{"compound": "Pm-3m SrZrO3(100) on F-43m GaAs(100), fit 2", "method": "r2SCAN+rVV10", "work of separation [J/m²]": 1.36, "shortest interatomic distance across the interface [Å]": 1.88, "potential step due to the interface dipole [eV]": -1.14}
{"compound": "Ia-3 Gd2O3(110) on Pm-3m TlCl(110)", "method": "r2SCAN+rVV10", "work of separation [J/m²]": 1.11, "shortest interatomic distance across the interface [Å]": 2.55, "potential step due to the interface dipole [eV]": -1.40}